Simulation summary

Q: What does r²SCAN give for Ca2Co6P5 (I4/mmm, No. 139)?
A: The hydrostatic bulk modulus is 100 GPa.

Task: estimate the r2SCAN+rVV10 result for the cubic LaTe(100)/NaCl-type LaBi(100) interface.
Answer: work of separation 1.34 J/m², shortest distance across 3.25 Å and contact potential -1.08 eV

Task: estimate the r²SCAN result for K3Sc(BO3)2 (P-3m1, No. 164).
Answer: field gradient Vzz (Sc) 0.86 ×10²¹ V/m², field gradient's asymmetry (Sc) 0.00, quadrupole coupling size (Sc) 4.58 MHz, highest NQR line (Sc) 0.981 MHz, field gradient Vzz (B) 2.68 ×10²¹ V/m² and field gradient's asymmetry (B) 0.00

Q: What does GAM give for substitutional O on the N site (ON) (next to 3 Al and 1 Sc) in ScGaAlN3 (P63mc, No. 186) (1 out of 18) (remark: doubtful: the moment doesn't fit the electron count, so bands are partly filled on this k-mesh)?
A: The net spin moment of the cell is 0.852 μB and the largest spin moment on one atom is 0.173 μB.